Computed values

| crystal | symmetry | theory | volume magnetization μ0M [T] | spin polarization at the Fermi level [%] |
|---|---|---|---|---|
| tetragonal Ca3LaMg4 | P4/mmm, No. 123 | r²SCAN | 0.020 | 7 |
| monoclinic Ca6Ga2O | P21/c, No. 14 | r²SCAN | 0.096 | -50 |
| orthorhombic CoNi2B | Cmcm, No. 63 | r²SCAN | 0.64 | -44 |
| tetragonal FeNi9Ga2 | P4/mmm, No. 123 | r²SCAN | 0.64 | -47 |